Simulation summary

At the r²SCAN level, tetragonal Ca2 Cu1 Ge4 Pd3 (#115) shows a shear modulus G of 25.4 GPa, a tensile modulus of 70.1 GPa, a Poisson's ratio (μ) of 0.38, a ρ of 6.76 g/cc, a bulk modulus under hydrostatic loading of 94.8 GPa and an A^U of 0.76.
According to r²SCAN, trigonal Ca2 O3 Sr1 (#164) has a shear modulus G of 72 GPa and a tensile modulus of 176 GPa.
At the r²SCAN level, monoclinic Cr2 K2 S6 U1 (#12) shows a shear modulus G of 23.1 GPa, a tensile modulus of 58.7 GPa, a Poisson's ratio (μ) of 0.27, a ρ of 3.86 g/cc, a bulk modulus under hydrostatic loading of 42.2 GPa and an A^U of 1.0.
According to r²SCAN+rVV10, TaSeS (R3m) has a shear modulus G of 32.2 GPa, a tensile modulus of 79.8 GPa, a Poisson's ratio (μ) of 0.24, a ρ of 7.74 g/cc, a bulk modulus under hydrostatic loading of 38.6 GPa and an A^U of 4.5.